Calculated properties

Q: What does r2SCAN give for FeAsSe (P21/c)?
A: The total (electronic + ionic) dielectric constant is 26.9.